Compound	Space group	Case	Theory	Result
triclinic Fe1 Mo1 O7 V1	P-1	-	r2SCAN+U, with HSE06's ε∞	static dielectric constant 11.4
PtAuIn	Imma	-	DFT (PBEsol)	lowest optical phonon at the zone centre (negative if imaginary) 36.76 cm⁻¹
Sr0.35Ca0.65WO4	I41/a	random mixed crystal	DFT (r2SCAN)	formation energy -2.88 eV/atom
hexagonal As1 Mn3 O8	P63mc	-	r2SCAN+U	magnetisation 0.94 T; spin polarisation at Fermi level 100 %
triclinic C19H16F4O	P-1	-	r2SCAN+rVV10	mean Bader charge (C) 0.18 e; mean Bader charge (H) 0.03 e; mean Bader charge (O) -1.14 e; mean Bader charge (F) -0.68 e
tetragonal Al2 Cu1 P1 Se2	I-4m2	-	hybrid DFT (HSE06)	formation energy -0.78 eV/atom
hexagonal Au1 P2 Rb5	P63/mmc	-	r2SCAN+rVV10	theoretical least direct gap 0.67 eV; theoretical band gap with spin-orbit coupling 0.47 eV
orthorhombic O7 Sn2 Sr3	Cmcm	-	DFT (r2SCAN)	magnetic moment 0.00 μB/atom
trigonal Ag1 Cs1 F6 Si1	P312	-	DFT (r2SCAN)	r2SCAN gap without the coupling 3.93 eV
Sc6SeS5	C2/m	-	DFT (r2SCAN)	density 3.88 g/cm³; energy above competing phases 31 meV/atom; cohesive energy 5.51 eV/atom; states at Fermi level 0.47 per eV per atom
rhombohedral As2 Li4 Sr1	R-3m	-	DFT (r2SCAN)	theoretical band gap 1.29 eV
tetragonal F10 Sr4 Yb1	I4/mmm	-	DFT (r2SCAN)	reflectance (450 nm) 4 %; reflectance (550 nm) 3 %; reflectance (633 nm) 4 %; reflectance (650 nm) 5 %